We ran r2SCAN+rVV10 on Zn3TeS2 (Cmc21) and found that its magnetic moment is 0.00 μB/formula unit. We ran DFT (r2SCAN) on Au2HfO5 (P-1) and found that its magnetic moment is 0.00 μB/formula unit. When Mn2ZnAs2 (P-3m1) is calculated with BEEF-vdW (remark: in its own antiferromagnetic order), the magnetic moment is 0.00 μB/formula unit. When Y2TiCrO7 (Cmc21) is calculated with PBE+U, the magnetic moment is 0.00 μB/formula unit.